First-principles data

formula, space group, functional, real part ε1 of the complex permittivity for 633 nm light, imaginary permittivity ε″ at 633 nm
Cu2ScSe3, "C2/m, monoclinic", r²SCAN, 6.5, 3.6
SrCu2, "C2/m, monoclinic", r²SCAN, -7.1, 11
L21 Ni2CuSn, -, r²SCAN, -2.4, 9.6
TiAlSi, "Cmcm, orthorhombic", r²SCAN, 8.3, 21
YScRuPt, "F-43m, cubic", r²SCAN, -5.3, 9.7
CuZnSe2, "R3m, rhombohedral", r²SCAN, 0.22, 0.75
Sr2LaY, "P4mm, tetragonal", r²SCAN, -6.6, 15
Ti5Au2Si2, "Cmce, orthorhombic", r²SCAN, -2.9, 17
W2AlSi3, P4mm, r²SCAN, 15, 8.9
Cu2Au3In, "Cmmm, orthorhombic", r²SCAN, -9.8, 7.2
Sn4As3Se, Cmmm, r2SCAN+rVV10, 0.30, 47
Fe2Ni9Al, "P4/mmm, tetragonal", r²SCAN, -14, 33